DFT results

Within r2SCAN, β1-divanadium hydride is found to have a total magnetic moment of 0.00 μB per formula unit.
Na2ThOs4Si2P2 in I4/mmm was studied in r2SCAN, where its total magnetic moment equals 0.00 μB per formula unit.
Within PBE, VCoB8 in P2/m is found to have a total magnetic moment of 0.00 μB per formula unit.
Within HSE06, Sr3CdGa8(SeO3)16 in P1 is found to have a total magnetic moment of 0.00 μB per formula unit.
TiTa3Nb6 in P21/m was studied in r2SCAN, where its total magnetic moment equals 0.00 μB per formula unit.
Within HSE06, Y6MnSn2 in P-62m is found to have a total magnetic moment of 0.21 μB per formula unit.
LiCo2FeO4 in I-42m was studied in r2SCAN+U, where its total magnetic moment equals 1.00 μB per formula unit.
Within r2SCAN+U, BaCo2RuO5 in R-3m is found to have a total magnetic moment of 0.00 μB per formula unit.